| Compound | Space group | Theory | Result |
|---|---|---|---|
| Cu6ZnSn | Fm-3m | DFT (r2SCAN) | cell volume V 415.0 Å³; number of atoms in the cell 32 |
| Ca6FeCrN6 | Amm2 | DFT (r2SCAN) | cell volume V (Z = 2) 428.1 Å³ |
| Sr4Bi2O | I4/mmm | MACE-MPA-0+D3(BJ) (machine-learned potential) | cell volume V (14 atoms) 431.1 Å³ |
| GeSi2O6 | C2 | DFT (r2SCAN) | cell volume V (Z = 2) 232.4 Å³; volume per atom 12.91 Å³ |
| Pd$_6$GeSi$_2$ | P$\bar{6}$ | DFT-PBE | cell volume V (Z = 1) 133.0 Å³; volume per atom 14.78 Å³ |
| NbCrP | P$\bar{6}$2m | MACE-MPA-0 (machine-learned potential) | cell volume V 119.5 Å³; number of atoms in the cell 9 |
| Sr$_2$GaSi$_3$ | Pmm2 | r2SCAN+SOC | cell volume V 139.2 Å³; number of atoms in the cell 6; volume per atom 23.21 Å³ |
| InGaTe$_3$ | P6$_3$/mmc | DFT-PBEsol | cell volume V (Z = 2) 314.9 Å³ |
| Zr$_4$N | Pm$\bar{3}$m | TM | cell volume V 93.85 Å³; number of formula units Z 1 |
| ZrHg$_3$GeTe | P4/nmm | DFT (r2SCAN) | cell volume V 305.3 Å³; number of atoms in the cell 12 |
| Cs$_2$ZnGe$_3$Te$_8$ | P2$_1$2$_1$2$_1$ | DFT (LDA) | cell volume V 1858 Å³; number of formula units Z 4; volume per atom 33.18 Å³ |
| body-centered cubic ruthenium | - | RPBE | cell volume V 28.83 Å³; number of atoms in the cell 2 |